Q: What does PBE give for B19 TiPt in Pmma?
A: The density of electronic states g(E) within roughly 0.2 eV on either side of the Fermi level is 1.036 states/eV per atom and the average Fermi velocity is 3.242 10⁵ m/s.

Task: estimate the PBEsol result for hcp Re (+1.5% biaxial strain in the (10-10) plane).
Answer: density of electronic states g(E) within roughly 0.2 eV on either side of the Fermi level 0.796 states/eV per atom, direction-averaged ω_p 7.624 eV, ρ_0λ averaged over transport directions 5.964 10⁻¹⁶ Ω m², strain energy 13.73 meV per atom and average in-plane normal stress (+ tensile, − compressive) 10.17 GPa

Task: estimate the vdW-DF result for MoP in P-6m2 (+1.5% biaxial strain in the (10-10) plane).
Answer: density of electronic states g(E) within roughly 0.2 eV on either side of the Fermi level 0.439 states/eV per atom, average Fermi velocity 5.569 10⁵ m/s, direction-averaged ω_p 5.057 eV, ρ_0λ averaged over transport directions 11.77 10⁻¹⁶ Ω m², strain energy 8.487 meV per atom and average in-plane normal stress (+ tensile, − compressive) 5.820 GPa

Q: What does PBEsol give for bcc Na (at 4 GPa)?
A: The density of electronic states g(E) within roughly 0.2 eV on either side of the Fermi level is 0.389 states/eV per atom, the average Fermi velocity is 11.38 10⁵ m/s, the arithmetic mean of the Voigt and Reuss shear moduli is 4.88 GPa, the VRH Young's modulus is 13.58 GPa, the elastic stiffness constant C11 is 22.79 GPa and the elastic stiffness constant C12 is 19.93 GPa.
Experimentally, Na (Im-3m) at ambient pressure has a C11 of 7.59 GPa (single crystal, 298 K). Experimentally, Na (bcc, Im-3m) at ambient pressure has a shear modulus of 2.53 GPa (298 K), a Young's modulus of 6.8 GPa and a C12 of 6.2 GPa (298 K).

Task: estimate the optB88-vdW result for alpha-Ta2C.
Answer: density of electronic states g(E) within roughly 0.2 eV on either side of the Fermi level 0.241 states/eV per atom

Q: What does PBEsol give for a thin (100)-oriented layer of WMoGe2Si2 (about 8 Å thick (on the ordered crystal's own axes))?
A: The density of electronic states g(E) within roughly 0.2 eV on either side of the Fermi level is 0.678 states/eV per atom.

Q: What does r²SCAN give for GaAl2PN4 in I-42m?
A: The density of electronic states g(E) within roughly 0.2 eV on either side of the Fermi level is 0.120 states/eV per atom.

Task: estimate the PBE+D3 result for Be in P6_3/mmc (at 5 GPa).
Answer: density of electronic states g(E) within roughly 0.2 eV on either side of the Fermi level 0.056 states/eV per atom, direction-averaged ω_p 5.843 eV, Drude ħω_p (ab-plane component) 6.269 eV, Drude ħω_p (c-axis component) 4.880 eV, ρ_0λ averaged over transport directions 18.49 10⁻¹⁶ Ω m² and basal-plane ρλ 16.40 10⁻¹⁶ Ω m²

Task: estimate the PBEsol result for BeTiSi in P6_3/mmc.
Answer: density of electronic states g(E) within roughly 0.2 eV on either side of the Fermi level 0.275 states/eV per atom, arithmetic mean of the Voigt and Reuss shear moduli 109.4 GPa, VRH Young's modulus 261.4 GPa, elastic stiffness constant C11 316.2 GPa, elastic stiffness constant C12 71.03 GPa and elastic stiffness constant C13 89.67 GPa

Q: What does r²SCAN give for NbMoGe4 in P4/mmm?
A: The density of electronic states g(E) within roughly 0.2 eV on either side of the Fermi level is 0.292 states/eV per atom, the direction-averaged ω_p is 3.591 eV, the Drude ħω_p (ab-plane component) is 4.148 eV, the Drude ħω_p (c-axis component) is 2.071 eV, the ρ_0λ averaged over transport directions is 22.35 10⁻¹⁶ Ω m² and the basal-plane ρλ is 17.02 10⁻¹⁶ Ω m².

Task: estimate the PBEsol result for fluorite-type LuH2 in Fm-3m.
Answer: density of electronic states g(E) within roughly 0.2 eV on either side of the Fermi level 0.191 states/eV per atom, average Fermi velocity 7.204 10⁵ m/s, arithmetic mean of the Voigt and Reuss shear moduli 65.25 GPa, VRH Young's modulus 160.3 GPa, elastic stiffness constant C11 160.2 GPa and elastic stiffness constant C12 67.24 GPa

Task: estimate the PBEsol result for Ta2WCN2 in P-6m2.
Answer: density of electronic states g(E) within roughly 0.2 eV on either side of the Fermi level 0.271 states/eV per atom, arithmetic mean of the Voigt and Reuss shear moduli 216.8 GPa, VRH Young's modulus 540.3 GPa, elastic stiffness constant C11 614.3 GPa, elastic stiffness constant C12 262.5 GPa and elastic stiffness constant C13 168.4 GPa

Q: What does PBE+D3(BJ) give for Ag in Fm-3m?
A: The density of electronic states g(E) within roughly 0.2 eV on either side of the Fermi level is 0.264 states/eV per atom and the average Fermi velocity is 14.22 10⁵ m/s.

Q: What does BLYP give for hcp Y?
A: The density of electronic states g(E) within roughly 0.2 eV on either side of the Fermi level is 1.979 states/eV per atom, the average Fermi velocity is 2.585 10⁵ m/s, the direction-averaged ω_p is 4.203 eV, the Drude ħω_p (ab-plane component) is 3.551 eV, the Drude ħω_p (c-axis component) is 5.270 eV and the ρ_0λ averaged over transport directions is 9.503 10⁻¹⁶ Ω m².

Q: What does PBE give for ZrTi2NbN4 in P4mm?
A: The density of electronic states g(E) within roughly 0.2 eV on either side of the Fermi level is 0.425 states/eV per atom.

Q: What does revPBE give for NbMo in Cmme?
A: The density of electronic states g(E) within roughly 0.2 eV on either side of the Fermi level is 0.662 states/eV per atom and the average Fermi velocity is 6.063 10⁵ m/s.